{"formula": "ScCuBaS3", "sg": "Cmcm", "xc": "derived from AMSET without the carriers' screening of phonons (r²SCAN's bands fitted to HSE06's, with spin-orbit coupling), and from the phonons' Boltzmann equation (r²SCAN)", "peak n-type ZT at 900 K with the lattice thermal conductivity scaled from 300 K": 0.32}